At the r2SCAN+rVV10 level, NaZnScTe3 (Cmcm) shows a cell volume V of 672.2 Å³, a number of atoms in the cell of 24 and a volume per atom of 28.01 Å³.
At the PET-MAD-S 1.6 (machine-learned potential) level, Ti2W3 (Fmmm) shows a volume of the conventional unit cell of 321.7 Å³ and a number of atoms in the cell of 20.
At the PET-OMAD-S (machine-learned potential) level, Sn₂Si₃C₅ (R3m, rhombohedral) shows a cell volume (hexagonal axes) of 375.4 Å³, a number of atoms in the cell of 30 and a volume per atom of 12.51 Å³.
At the rev-vdW-DF2 level, CdZnPBr (R3m, rhombohedral) shows a conventional cell volume (hexagonal axes) of 270.0 Å³ and a number of atoms in the cell of 12.
According to r2SCAN+rVV10, Ca₂MgH₂O₂ (I4/mmm, tetragonal) has a unit cell volume (Z = 2) of 180.5 Å³.
At the DFT-r2SCAN level, La₆RhPt₅ (C2/m, monoclinic) shows a volume of the conventional unit cell (24 atoms) of 641.3 Å³.
At the DFT-r2SCAN level, Pd₈InAl₂ (C2/m, monoclinic) shows a unit cell volume (22 atoms) of 332.0 Å³.
According to PET-MAD-S 1.6 (machine-learned potential), SnGe₇Si₄ (P3m1, trigonal) has a conventional cell volume of 274.5 Å³ and a number of formula units Z of 1.
According to PET-OMat-S (machine-learned potential), TiMoCo₅Pt (Pmm2, orthorhombic) has a volume of the conventional unit cell of 97.19 Å³, a number of atoms in the cell of 8 and a volume per atom of 12.15 Å³.
At the PET-OMAD-S+D3(BJ) (machine-learned potential) level, In3Ga2AlAs6 (P-4m2) shows a unit cell volume (Z = 1) of 295.6 Å³ and a volume per atom of 24.63 Å³.
At the DFT-PBE level, BaAlGa (P-6m2, hexagonal) shows a volume of the conventional unit cell (3 atoms) of 91.54 Å³.
At the DFT-r2SCAN level, CaYRuH₆ (F-43m, cubic) shows a cell volume of 361.8 Å³, a number of atoms in the cell of 36 and a volume per atom of 10.05 Å³.
At the DFT-PBE level, fcc elemental ruthenium shows a cell volume V of 55.43 Å³ and a number of atoms in the cell of 4.
According to DFT-PBE, ScZnAlC₂ (P-4m2, tetragonal) has a cell volume V (Z = 1) of 68.04 Å³.
According to DFT-r2SCAN, Sr₂ScSn₂ (Cmmm, orthorhombic) has a conventional cell volume (Z = 4) of 654.2 Å³ and a volume per atom of 32.71 Å³.
According to DFT-r2SCAN, Sc₃HfN₄ (C2/m, monoclinic) has a conventional cell volume of 547.2 Å³ and a number of atoms in the cell of 48.
At the B3LYP level, LiCu₇P₈N₁₆ (I-4, tetragonal) shows a unit-cell volume of 629.8 Å³ and a number of atoms in the cell of 64.
According to DFT-PBEsol, Sn₃Ge (Cc, monoclinic) has a conventional cell volume of 453.9 Å³, a number of atoms in the cell of 16 and a volume per atom of 28.37 Å³.
At the MACE-MPA-0 (machine-learned potential) level, Co₅Ni₄Cu₃ (Cm, monoclinic) shows a cell volume of 268.6 Å³, a number of atoms in the cell of 24 and a volume per atom of 11.19 Å³.
According to DFT-HSE06, barium silicide (P4₃32, cubic) has a unit cell volume (Z = 4) of 302.2 Å³.
At the MACE-MPA-0 (machine-learned potential) level, ScGaIn₂O₆ (R3, rhombohedral) shows a unit cell volume (hexagonal axes) of 362.4 Å³, a number of atoms in the cell of 30 and a volume per atom of 12.08 Å³.
According to HSEsol, szomolnokite (FeSO₄·H₂O) (C2/c, monoclinic) has a cell volume of 360.0 Å³, a number of formula units Z of 4 and a volume per atom of 10.00 Å³.
According to PET-MAD-S 1.6 (machine-learned potential), MgZn₂Te₃ (P-4m2, tetragonal) has a cell volume (12 atoms) of 361.7 Å³.
At the DFT-PBE level, ScInN₂ (P4/mmm, tetragonal) shows a volume of the conventional unit cell of 49.11 Å³ and a number of formula units Z of 1.